Simulation summary

We ran BLYP on rhombohedral indium trihydroxide (In(OH)<sub>3</sub>) in No. 148 and found that its unit-cell volume (hexagonal axes) is 819.8 Å³, its number of atoms in the cell is 84 and its volume per atom is 9.760 Å³.
When orthorhombic Au<sub>4</sub>Li<sub>3</sub> in No. 71 is calculated with r2SCAN, the unit-cell volume (14 atoms) is 217.5 Å³.
When tetragonal LaSc<sub>4</sub> in No. 139 is calculated with PBEsol, the unit-cell volume is 256.6 Å³ and the number of atoms in the cell is 10.
We ran PBEsol on Fe3Cu3Se4 in Cm and found that its unit-cell volume (20 atoms) is 323.1 Å³.
When rhombohedral Na<sub>3</sub>AsO<sub>3</sub>S in No. 161 is calculated with r2SCAN+rVV10, the unit-cell volume (hexagonal axes) is 740.6 Å³, the number of atoms in the cell is 48 and the volume per atom is 15.43 Å³.
When monoclinic gallium orthoniobate (GaNbO<sub>4</sub>) in No. 13 is calculated with r2SCAN, the unit-cell volume (12 atoms) is 127.2 Å³.
We ran r2SCAN on monoclinic CdGa<sub>4</sub>P<sub>4</sub>Se in No. 8 and found that its unit-cell volume is 432.6 Å³, its number of atoms in the cell is 20 and its volume per atom is 21.63 Å³.
When wurtzite boron monophosphide is calculated with PBEsol, the unit-cell volume (Z = 2) is 46.18 Å³.
When cubic Ba<sub>2</sub>AlVO<sub>6</sub> in No. 225 is calculated with N12, the unit-cell volume is 465.2 Å³, the number of formula units Z is 4 and the volume per atom is 11.63 Å³.
When Heusler NbCo2Al in Fm-3m is calculated with r2SCAN, the unit-cell volume (16 atoms) is 209.7 Å³.
When orthorhombic Sc<sub>4</sub>CoPt<sub>3</sub> in No. 25 is calculated with MACE-MPA-0 (machine-learned potential) (remark: doubtful: it relaxed to a cell whose proportions differ from the given one's by over 8%), the unit-cell volume is 148.0 Å³, the number of formula units Z is 1 and the volume per atom is 18.50 Å³.
We ran PET-OMAD-S (machine-learned potential) on orthorhombic bismuth trioxide (Bi<sub>2</sub>O<sub>3</sub>) in No. 43 and found that its unit-cell volume is 656.6 Å³ and its number of atoms in the cell is 40.
When monoclinic Y<sub>2</sub>O<sub>2</sub>(O<sub>2</sub>) in No. 12 is calculated with r2SCAN, the unit-cell volume is 154.7 Å³, the number of formula units Z is 2 and the volume per atom is 12.89 Å³.
When In2AlSb2As in Imm2 is calculated with MACE-MPA-0 (machine-learned potential), the unit-cell volume is 377.5 Å³, the number of formula units Z is 2 and the volume per atom is 31.45 Å³.
When tetragonal NpMn<sub>2</sub>Si<sub>2</sub> in No. 139 is calculated with r2SCAN, the unit-cell volume (10 atoms) is 169.6 Å³.
When K2O in R-3m is calculated with HSE06+D3, the unit-cell volume (hexagonal axes) is 232.1 Å³ and the number of formula units Z is 3.
We ran LDA on tetragonal YTiSn in No. 129 and found that its unit-cell volume (6 atoms) is 134.8 Å³.
When sulvanite-type copper vanadium telluride is calculated with r2SCAN+rVV10, the unit-cell volume (8 atoms) is 199.8 Å³.
When rock-salt PbTe in Fm-3m is calculated with PBEsol, the unit-cell volume (Z = 4) is 267.6 Å³.
When orthorhombic PdIn in No. 62 is calculated with TM, the unit-cell volume (Z = 4) is 141.3 Å³.
When tetragonal LuBa<sub>2</sub>Cu<sub>3</sub>O<sub>6</sub> in No. 123 is calculated with PBEsol, the unit-cell volume (Z = 1) is 170.9 Å³ and the volume per atom is 14.24 Å³.
When CsLaCoCl6 in C2 is calculated with r2SCAN+U+rVV10, the unit-cell volume is 615.2 Å³, the number of formula units Z is 2 and the volume per atom is 34.18 Å³.
We ran HISS+SOC on HgRa₂SeO₆ in Fm-3m and found that its unit-cell volume (40 atoms) is 570.2 Å³ and its volume per atom is 14.26 Å³.
When trigonal LuGeTeO<sub>6</sub> in No. 149 is calculated with PBEsol, the unit-cell volume (9 atoms) is 109.8 Å³ and the volume per atom is 12.20 Å³.
When hexagonal CsAu<sub>3</sub> in No. 189 is calculated with PBE, the unit-cell volume (Z = 1) is 132.0 Å³.
When h-TiAl<sub>2</sub> is calculated with EAM (force field), the unit-cell volume is 199.3 Å³, the number of formula units Z is 4 and the volume per atom is 16.61 Å³.
We ran LAK on WSb2 in Pnnm and found that its unit-cell volume (6 atoms) is 143.1 Å³.
When CdO in Fm-3m is calculated with PBEsol, the unit-cell volume is 103.2 Å³ and the number of formula units Z is 4.
We ran r2SCAN on Ti3MnSb2 in P4/nmm and found that its unit-cell volume is 230.2 Å³ and its number of atoms in the cell is 12.
We ran PBE+D3 on body-centered tetragonal indium metal and found that its unit-cell volume is 53.43 Å³ and its number of atoms in the cell is 2.
We ran GFN1-xTB (tight binding) on trigonal Si<sub>2</sub>CGe in No. 156 and found that its unit-cell volume is 199.0 Å³ and its number of atoms in the cell is 12.
We ran r2SCAN+U on tetragonal LiFeSi<sub>2</sub>O<sub>6</sub> in No. 78 and found that its unit-cell volume is 547.6 Å³ and its number of formula units Z is 4.